First-principles data

MgTaCo2 (Fm-3m); HSEsol (remark: other calculations of this phase find no net moment); total magnetic moment 1.02 μB per formula unit
BaIrSi (P4/nmm); PBE; total spin moment per formula unit 0.00 μB
tetragonal Ni4ErAs2 (P4_2/mnm); r2SCAN (remark: 4f moments left out); net magnetic moment per formula unit 0.00 μB
tetragonal Al<sub>5</sub>CoCu<sub>3</sub>Ni (P4mm); HSE06 (remark: another spin order may be lower); total spin moment per formula unit 0.84 μB